{"formula": "MnFe3Al2", "sg": "Cmmm", "xc": "r²SCAN", "unit cell volume (12 atoms) [Å³]": 152.0}
{"formula": "YB6", "sg": "Pm-3m", "xc": "MACE-MPA-0 (machine-learned potential)", "unit cell volume [Å³]": 69.64, "number of atoms in the cell": 7}
{"formula": "CTa₂Zr", "sg": "Cmmm, orthorhombic", "xc": "GGA-PBEsol", "unit cell volume [Å³]": 127.2, "number of formula units Z": 2}
{"formula": "MnSi₄Ti", "sg": "F222, orthorhombic", "xc": "r²SCAN", "unit cell volume [Å³]": 307.9, "number of atoms in the cell": 24}
{"formula": "Hg₄SeTe₄Zn", "sg": "I4̄m2, tetragonal", "xc": "Stillinger-Weber (force field)", "unit cell volume [Å³]": 628.5, "number of atoms in the cell": 20, "volume per atom [Å³]": 31.42}
{"formula": "Mg₃N₁₂W₇", "sg": "R3̄, rhombohedral", "xc": "r²SCAN", "unit cell volume (hexagonal axes) [Å³]": 671.9, "number of formula units Z": 3}
{"formula": "C₂Ge₂HfSi₃", "sg": "P3m1, trigonal", "xc": "r²SCAN+rVV10", "unit cell volume (8 atoms) [Å³]": 119.5}
{"formula": "Au₅Cu₆Si", "sg": "Immm, orthorhombic", "xc": "r²SCAN", "unit cell volume [Å³]": 340.3, "number of atoms in the cell": 24, "volume per atom [Å³]": 14.18}